Calculated properties

Q: What does r2SCAN give for W2B (I4/mcm) (partner: MgO(001), face: (0 0 1))?
A: The work of adhesion to MgO(001) by r2SCAN is 1.35 J/m².

Task: estimate the r2SCAN result for YHf2Ga9 (P4/mmm, no. 123).
Answer: work of adhesion to MgO(001) by r2SCAN 0.61 J/m² and wetting ratio with MgO(001) by r2SCAN 0.29